According to DFT-r2SCAN, NiAs-type MnSb (P6_3/mmc, hexagonal) has an electric field gradient Vzz at Mn of -2.87 ×10²¹ V/m², an EFG asymmetry (Mn) of 0.00, a magnitude of the Mn quadrupole coupling constant of 22.9 MHz, a max. NQR freq. (Mn) of 6.88 MHz, an electric field gradient Vzz at Sb of 3.85 ×10²¹ V/m² and an EFG asymmetry (Sb) of 0.00.
At the SOGGA11 level, the Y-Zn-Ga compound Y3Zn2Ga (C2/m, monoclinic) shows a V/N of 24 Å^3/atom.
According to DFT-r2SCAN, the strontium mercury sulfide SrHgS2 (Pnma, orthorhombic) has a V/N of 26 Å^3/atom.
At the HSE12s level, Mo5Cu (P4/mmm) shows a calculated energy gap of 0.0 eV.
At the DFT-r2SCAN level, the Mg-W-Pt compound Mg2WPt9 (P4/mmm, tetragonal) shows an average volume of magnesium atoms by Bader partitioning of 5.0 Å3, an average volume of tungsten atoms by Bader partitioning of 12.3 Å3 and an average volume of platinum atoms by Bader partitioning of 17.8 Å3.
At the DFT-r2SCAN level, the Mg-Ir-Pd-In compound Mg3Ir2PdIn3 (P-62m, hexagonal) shows a g(EF) of 0.36 per eV per atom.
According to DFT-r2SCAN, Zr3O3N2 (Cm) (remark: signs depend on the cell's orientation) has a r62 Pockels coefficient of 3.14 pm/V, a r53 Pockels coefficient of -2.59 pm/V, a r21 Pockels coefficient of 2.08 pm/V, a r31 Pockels coefficient of -1.48 pm/V, a r11 Pockels coefficient of 1.32 pm/V and a r23 Pockels coefficient of 0.94 pm/V.
According to DFT-r2SCAN, the calcium rhodium oxide CaRhO3 (P2_1/m, monoclinic) has an elastic stiffness constant C44 of 86.1 GPa, an elastic stiffness constant C55 of 47.2 GPa, an elastic stiffness constant C66 of 72.2 GPa, an elastic stiffness constant C15 of -8.3 GPa, an elastic stiffness constant C25 of -0.5 GPa and an elastic stiffness constant C35 of -0.5 GPa.
According to DFT-r2SCAN, ScMn2Al4 (I4/mmm) has a L* value of 75, an a* (CIELAB colour) of -1, a b* (CIELAB color) of 2 and a colour coordinate C* (CIELAB) of 3.
According to r²SCAN+rVV10, Sr6Sb2PSe (P2_1/c, monoclinic) has a DOS at EF with SOC of 0.21 per eV per atom.
According to DFT-r2SCAN, RbScSe2O8 (P-3, trigonal) has an O 2p orbital occupancy per atom of 4.9 and a normalized first moment of the occupied O 2p projected density of states about the VBM of -1.92 eV.
According to DFT-r2SCAN, the (11-2) Ti3ZrCa4Si4O20 surface (P-1, triclinic) (outermost layer 4 O, subsurface 4 O and Ca4ZrTi3Si4O4) has a surface energy per unit area of 0.8 J/m².
At the DFT-r2SCAN level, the beryllium zinc sulfide BeZnS2 (Pmn2_1, orthorhombic) shows an electron effective mass of 0.40 m_e.
At the r²SCAN+U level, the nickel oxide NiO (Fm-3m, cubic) shows a specific heat at constant volume at 298 K of 0.538 J/(g K).
According to DFT-r2SCAN, PdAuZnGa (F-43m) has a bare intraband plasma frequency ħω_p of 8.44 eV, a lowest volume plasmon energy Ep of 12.08 eV, a localised surface plasmon Q factor (−ε1/ε2) for 633 nm light of 2.2, a fraction of incident sunlight absorbed by an opaque specimen of 25 %, a fraction of daylight transmitted by a 10-nm-thick film of 51 % and an average interband ε₂ between 800 and 2500 nm of 6.5.
At the r²SCAN+SOC level, valence-band holes in copper mercury indium sulfide Cu2HgIn2S5 (Cm, monoclinic) (remark: The undoped crystal's own electrons and holes change the coefficient by 10 μV/K or more up to 10¹⁹ per cm³ at 300 K, up to 10²⁰ at 600 K and up to 10²⁰ at 900 K, and the second set's often at heavier doping and lower temperature too. Those values, of which some even have their sign reversed, hang on the gap, and on giving electrons and holes the same relaxation time. r2SCAN can close a real gap) shows a maximum power factor divided by relaxation time at 300 K of 5.6 ×10¹⁰ W/(m K² s), a maximum power factor divided by relaxation time at 600 K of 13 ×10¹⁰ W/(m K² s) and a maximum power factor divided by relaxation time at 900 K of 25 ×10¹⁰ W/(m K² s).
At the DFT-r2SCAN level, a Si atom occupying an As lattice site in Ni2MgAsO6 (R3, rhombohedral) (1 in every 4 substituted) shows a mean density of states in a window of roughly ±0.4 eV centred on EF of 0.180 states/eV per atom, a spin polarization near EF of 99.65 %, a M_tot per cell of 11 μB and a maximum site-projected spin moment of 1.500 μB.
According to r²SCAN+U, MnSc2TiO6 (P21/c) has a calculated energy gap of 2.0 eV.
According to DFT-r2SCAN, KBPO4F (Cc) has an average on-site IFC (K) of 37 N/m, an average on-site IFC (B) of 527 N/m, an average on-site IFC (P) of 1060 N/m, an average on-site IFC (O) of 418 N/m and an average on-site IFC (F) of 206 N/m.
At the DFT-r2SCAN level, La5Au2Si2 (Cmce) shows an Im ε_inter at ħω = 3 eV of 9.1 and an Im ε_inter at ħω = 5 eV of 8.4.
At the DFT-r2SCAN level, the Mg-Zr-Rh-Ga compound Mg2ZrRh4Ga (P4/mmm, tetragonal) shows a real part ε1 of the complex permittivity for 633 nm light of 1.2 and an imaginary permittivity ε″ at 633 nm of 21.
At the DFT-HSE06 level, Au substituting for Pt in HfRhPtZn (I-4m2) (1 in 8) shows a mean density of states in a window of roughly ±0.4 eV centred on EF of 0.261 states/eV per atom.
According to Boltzmann equation in PET-MAD, on a structure that the potential relaxed and DFT didn't, the magnesium rhodium oxide MgRh2O4 (Fd-3m, cubic) (temperature: 300, grain: 50) has an orientationally averaged lattice thermal conductivity κ_lat with grain-boundary scattering (d = 50 nm, T = 300 K, ML potential, BTE) of 13.22 W/mK.
According to r²SCAN+rVV10, Ag2SrGeSe4 (I222, orthorhombic) has a band gap pressure coefficient of -51.3 meV/GPa, a calculated band-gap deformation potential dE_g/d ln V of 2.12 eV, a calculated slope of the minimum direct gap vs. ln(V/V0) of 2.12 eV and a K of 41.3 GPa.
According to r²SCAN+rVV10, Fr2LiAcBr6 (Fm-3m) has an electric field gradient Vzz at Fr of 0.00 ×10²¹ V/m², an electric field gradient Vzz at Li of 0.00 ×10²¹ V/m², an electric field gradient Vzz at Ac of 0.00 ×10²¹ V/m², an electric field gradient Vzz at Br of 5.21 ×10²¹ V/m², an EFG asymmetry (Br) of 0.00 and a magnitude of the Br quadrupole coupling constant of 38.9 MHz.
At the r²SCAN+SOC level, KHgSb (P63/mmc) (remark: The undoped crystal's own electrons and holes change the coefficient by 10 μV/K or more up to 10¹⁸ per cm³ at 300 K, up to 10²⁰ at 600 K and up to 10²⁰ at 900 K, and the second set's often at heavier doping and lower temperature too. Those values, of which some even have their sign reversed, hang on the gap, and on giving electrons and holes the same relaxation time. r2SCAN usually makes a gap too narrow. HSE06 gives these bands a gap of 0.29 eV) shows an undoped Seebeck coefficient at 300 K of -160 μV K⁻¹, an undoped Seebeck coefficient at 600 K of -116 μV K⁻¹ and an undoped Seebeck coefficient at 900 K of -102 μV K⁻¹.
According to DFT-r2SCAN, the magnesium nickel oxide MgNi3O7 (P-1, triclinic) has a bulk modulus B0 of 192 GPa.
According to PET-MAD-S 1.6 (machine-learned potential), SnCdCuAgSeS3 (P1, triclinic) ((010) biaxial strain, ε = -1.5%) has a lowest zone-center optical phonon frequency (negative if imaginary) of 35.38 cm^-1.
According to DFT-r2SCAN, ZnAl2SiN4 (Pmn21) (temperature: 300, grain: 20) has a c-axis phonon thermal conductivity κph at T = 300 K (Boltzmann transport equation, r²SCAN meta-GGA) of 70.90 W/mK.
According to SevenNet-0 (machine-learned potential), RbScC2O6 (R-3) has a lowest zone-center optical phonon frequency (negative if imaginary) of 69.20 cm^-1.
At the r²SCAN+U level, the magnesium zinc nickel oxide Mg14ZnNiO16 (P4/mmm, tetragonal) shows an energy above the ground-state hull of 7 meV per atom and a ρ_calc of 4.02 g/cm³.
At the DFT-r2SCAN level, ZnBeGe2P2As2 (P1, triclinic) shows a ΔHf of -0.3 eV/atom.